- zircon-type holmium arsenate: r2SCAN electron density of states mass 0.46 m_e, effective density of conduction states at 300 K 7.7e+18 per cm³, distance to the next conduction band 1.95 eV, hole mass 3.1 m_e, hole density of states mass 5.4 m_e, effective density of valence states at 300 K 3.2e+20 per cm³
- CsCrUO6(OH)·H2O (space group P21/c): r2SCAN electron density of states mass 12 m_e, effective density of conduction states at 300 K 1.1e+21 per cm³, distance to the next conduction band 0.00 eV, hole mass 17 m_e, hole density of states mass 11 m_e, effective density of valence states at 300 K 9.7e+20 per cm³
- orthorhombic aluminum molybdate: r2SCAN electron density of states mass 10 m_e, effective density of conduction states at 300 K 8.5e+20 per cm³, distance to the next conduction band 0.00 eV, hole mass 4.6 m_e, hole density of states mass 4.2 m_e, effective density of valence states at 300 K 2.1e+20 per cm³
- RaCuSF (space group P4/nmm): r2SCAN electron density of states mass 0.58 m_e, effective density of conduction states at 300 K 1.1e+19 per cm³, distance to the next conduction band 0.05 eV, hole mass 1.3 m_e, hole density of states mass 4.4 m_e, effective density of valence states at 300 K 2.3e+20 per cm³
- BaSrMnTe3 (space group Pnma): r2SCAN+rVV10 electron density of states mass 0.66 m_e, effective density of conduction states at 300 K 1.3e+19 per cm³, distance to the next conduction band of its spin 0.02 eV, hole mass 1.7 m_e, hole density of states mass 1.5 m_e, effective density of valence states at 300 K 4.8e+19 per cm³
- RbSrScF6 (space group Imma): r2SCAN electron density of states mass 2.1 m_e, effective density of conduction states at 300 K 7.5e+19 per cm³, distance to the next conduction band 0.12 eV, hole mass 6.8 m_e, hole density of states mass 16 m_e, effective density of valence states at 300 K 1.6e+21 per cm³
- Sn4I7Br (space group P3m1): r2SCAN+rVV10 electron density of states mass 0.63 m_e, effective density of conduction states at 300 K 1.2e+19 per cm³, distance to the next conduction band 0.26 eV, hole mass 3.0 m_e, hole density of states mass 1.8 m_e, effective density of valence states at 300 K 6.2e+19 per cm³
- Cu3Mo2O8(OH)2 (space group P-1): r2SCAN electron density of states mass 4.9 m_e, effective density of conduction states at 300 K 2.7e+20 per cm³, distance to the next conduction band of its spin 0.07 eV, hole mass 15 m_e, hole density of states mass 13 m_e, effective density of valence states at 300 K 1.2e+21 per cm³
- C3H3N5O4 (space group P21/c): r2SCAN+rVV10 electron density of states mass 8.9 m_e, effective density of conduction states at 300 K 6.6e+20 per cm³, distance to the next conduction band 0.00 eV, hole mass 7.1 m_e, hole density of states mass 9.5 m_e, effective density of valence states at 300 K 7.3e+20 per cm³
- Rb2Cd2Te2S (space group C2/m): r2SCAN+rVV10 electron density of states mass 0.33 m_e, effective density of conduction states at 300 K 4.7e+18 per cm³, distance to the next conduction band 0.76 eV, hole mass 0.83 m_e, hole density of states mass 1.6 m_e, effective density of valence states at 300 K 5.2e+19 per cm³
- Mg2NiI6 (space group P-31m): r2SCAN+U+rVV10 electron density of states mass 13 m_e, effective density of conduction states at 300 K 1.2e+21 per cm³, distance to the next conduction band of its spin 0.00 eV, hole mass 1.6 m_e, hole density of states mass 5.7 m_e, effective density of valence states at 300 K 3.5e+20 per cm³
- ordered Rb0.5Na0.5CaCl3 (space group R3): r2SCAN+rVV10 electron density of states mass 0.45 m_e, effective density of conduction states at 300 K 7.7e+18 per cm³, distance to the next conduction band 0.62 eV, hole mass 5.4 m_e, hole density of states mass 11 m_e, effective density of valence states at 300 K 8.9e+20 per cm³
- K4CeHo3O8 (space group R-3m): r2SCAN+U electron density of states mass 0.47 m_e, effective density of conduction states at 300 K 8e+18 per cm³, distance to the next conduction band of its spin 0.12 eV, distance to the conduction bottom of the other spin 0.10 eV, hole density of states mass 13 m_e, effective density of valence states at 300 K 1.2e+21 per cm³
- C12H34Gd2N2O26P4 (space group P-1): r2SCAN+rVV10 electron density of states mass 18 m_e, effective density of conduction states at 300 K 1.9e+21 per cm³, distance to the next conduction band of its spin 0.07 eV, distance to the conduction bottom of the other spin 0.00 eV, hole density of states mass 14 m_e, effective density of valence states at 300 K 1.3e+21 per cm³
- Rb2V3O8 (space group P4bm): r2SCAN+U electron density of states mass 9.1 m_e, effective density of conduction states at 300 K 6.9e+20 per cm³, distance to the next conduction band of its spin 0.00 eV, distance to the conduction bottom of the other spin 0.04 eV, hole mass 7.7 m_e, hole density of states mass 6.3 m_e
- KAgBr4 (space group C2/c): r2SCAN+rVV10 electron density of states mass 4.9 m_e, effective density of conduction states at 300 K 2.7e+20 per cm³, distance to the next conduction band 0.00 eV, hole mass 2.5 m_e, hole density of states mass 7.2 m_e, effective density of valence states at 300 K 4.8e+20 per cm³